DFT results

Formula & Symmetry & Theory & Result \\
\hline
K2Cr3Cl2F6 & P21/c & r2SCAN+U & average partial charge on potassium by Bader partitioning 0.89 e; average partial charge on chromium by Bader partitioning 1.56 e; average partial charge on chlorine by Bader partitioning -0.82 e; average partial charge on fluorine by Bader partitioning -0.80 e \\
NbZrMn2O8 & No. 65 & r2SCAN+U & average partial charge on manganese by Bader partitioning 1.98 e; average partial charge on zirconium by Bader partitioning 2.68 e; average partial charge on niobium by Bader partitioning 2.86 e; average partial charge on oxygen by Bader partitioning -1.19 e \\
Al3V4Hf2C3 & No. 15 & r²SCAN & average partial charge on hafnium by Bader partitioning 1.60 e; average partial charge on vanadium by Bader partitioning 1.03 e; average partial charge on aluminum by Bader partitioning -0.55 e; average partial charge on carbon by Bader partitioning -1.90 e \\
Fe2Y5Se2 & No. 63 & r²SCAN & average partial charge on yttrium by Bader partitioning 1.33 e; average partial charge on iron by Bader partitioning -1.69 e; average partial charge on selenium by Bader partitioning -1.62 e \\
PtNi6Co5 & No. 65 & r²SCAN & average partial charge on cobalt by Bader partitioning 0.20 e; average partial charge on nickel by Bader partitioning -0.04 e; average partial charge on platinum by Bader partitioning -0.76 e \\
AgSr8 & No. 139 & r²SCAN & average partial charge on strontium by Bader partitioning 0.29 e; average partial charge on silver by Bader partitioning -2.10 e \\
LiAtO3 & No. 173 & r²SCAN & average partial charge on lithium by Bader partitioning 0.90 e; average partial charge on astatine by Bader partitioning 2.75 e; average partial charge on oxygen by Bader partitioning -1.22 e \\
DySm2K3S6 & No. 12 & r2SCAN+rVV10 & average partial charge on potassium by Bader partitioning 0.80 e; average partial charge on samarium by Bader partitioning 1.95 e; average partial charge on dysprosium by Bader partitioning 1.97 e; average partial charge on sulfur by Bader partitioning -1.38 e \\
Ag3ZnAl3 & R3m & r²SCAN & average partial charge on silver by Bader partitioning -1.05 e; average partial charge on zinc by Bader partitioning -0.49 e; average partial charge on aluminum by Bader partitioning 1.22 e \\
WYCa2O6 & No. 14 & r2SCAN+U & average partial charge on calcium by Bader partitioning 1.60 e; average partial charge on yttrium by Bader partitioning 2.21 e; average partial charge on tungsten by Bader partitioning 2.87 e; average partial charge on oxygen by Bader partitioning -1.38 e \\
MgRuAl4 & Pmma & r²SCAN & average partial charge on magnesium by Bader partitioning 1.55 e; average partial charge on ruthenium by Bader partitioning -4.35 e; average partial charge on aluminum by Bader partitioning 0.70 e \\
Ir4Fe3W & No. 12 & r²SCAN & average partial charge on tungsten by Bader partitioning 1.11 e; average partial charge on iron by Bader partitioning 0.70 e; average partial charge on iridium by Bader partitioning -0.80 e \\